At the DFT (r2SCAN) level, Pd2SrSi2 in I4/mmm, #139 shows a highest phonon energy of 38 meV.

According to DFT (r2SCAN), Co2Al2Ge in P-3m1 has a highest phonon energy of 50 meV.

At the PBEsol on HSE06 bands level, conduction-band electrons in alpha-Li2O shows a highest phonon energy of 91 meV.

At the DFT (r2SCAN) level, L10 AuAg in P4/mmm, #123 shows a highest phonon energy of 20 meV.

At the DFT (r2SCAN) level, In8RhLa2 in P4/mmm, #123 shows a highest phonon energy of 22 meV.

According to PBEsol + SOC, TaSnS2 in P63/mmc, #194 has a highest phonon energy of 49 meV.

According to DFT (r2SCAN), anti-Th3P4-type La4Sb3 has a highest phonon energy of 18 meV.